DFT results

crystal; symmetry; functional; remark; result
HgGa2Si6Se2; R-3m; r²SCAN+rVV10; -; unit cell volume (hexagonal axes, 33 atoms) 761.6 Å³
Pd3Mg2In; P-3m1; AM05; -; "cell volume 97.51 Å³; number of formula units Z 1"
V5InC2; Immm; vdW-DF2; -; conventional cell volume (Z = 2) 206.1 Å³
RuSc2FeTe6; R-3; r²SCAN+rVV10; -; "conventional cell volume (hexagonal axes, 30 atoms) 768.9 Å³; volume per atom 25.63 Å³"
IrMo3Ta4; Im-3m; DFT-PBEsol; -; cell volume V (16 atoms) 258.4 Å³
Fe2GeO5; P-1; r²SCAN+U; -; "unit cell volume 354.2 Å³; number of atoms in the cell 32; volume per atom 11.07 Å³"
WMn3P2As2; Pm; PET-OMat-S (machine-learned potential); -; "conventional cell volume 112.0 Å³; number of formula units Z 1; volume per atom 14.01 Å³"
MoB4 (molybdenum tetraboride); Immm; DFT-HSE06; -; volume of the conventional unit cell (10 atoms) 83.75 Å³
Ni3Mn; I4/mmm; DFT-r2SCAN; -; "volume of the conventional unit cell 89.84 Å³; number of atoms in the cell 8"
SnGe6C; P3m1; PET-OMat-S (machine-learned potential); -; "conventional cell volume 175.5 Å³; number of formula units Z 1"
CdMgLi2P2; P-4m2; DFT-PBEsol; -; "volume of the conventional unit cell 108.3 Å³; number of formula units Z 1; volume per atom 18.04 Å³"
TiGeSi; F222; DFT-PBE; -; "unit-cell volume 363.9 Å³; number of formula units Z 8; volume per atom 15.16 Å³"
AuC4N3; Ima2; HSE06+D3; -; conventional cell volume (32 atoms) 541.4 Å³
MoTaN2; P-6m2; DFT-PBEsol; -; unit cell volume (Z = 1) 41.22 Å³
CuPt2Pd; P4/mmm; DFT-r2SCAN; -; "unit cell volume 57.12 Å³; number of atoms in the cell 4; volume per atom 14.28 Å³"
Pt6Fe2V; Fmmm; DFT-r2SCAN; doubtful; "cell volume V 519.9 Å³; number of formula units Z 4"